First-principles data

USbN (I4/mmm) / r2SCAN+rVV10 / cell volume per atom 21.2 Å³ per atom
Rb$_{2}$K$_{2}$AuBi (P-6m2) / r2SCAN+rVV10 / cell volume per atom 38.7 Å³ per atom
CaPt$_{3}$B$_{2}$ (P6/mmm) / r2SCAN / cell volume per atom 14.0 Å³ per atom
YAl$_{2}$C$_{2}$ (P6$_{3}$/mmc) / r2SCAN / cell volume per atom 12.8 Å³ per atom